DFT results

With Meep, on r2SCAN+rVV10, we obtain for La6CoTl2 [#38] (gap: HSE06) a mask ΔBF between two pitches of 13.5 nm and a photomask dense-line image contrast of 92.9 %.